Simulation summary

At the DFT-r2SCAN level, MgCd2ZnSb4 [P21, no. 4] (temperature: 300) shows a r2SCAN BTE lattice thermal conductivity along c at 300 K of 1.29 W/m·K. At the DFT-r2SCAN level, GaAlSnO5 [Cm, no. 8] (temperature: 300, grain: 20) shows a r2SCAN BTE lattice thermal conductivity along c at 300 K of 13.61 W/m·K. According to DFT-r2SCAN, BaPtO3 [P63cm, no. 185] (temperature: 300) has a r2SCAN BTE lattice thermal conductivity along c at 300 K of 23.54 W/m·K.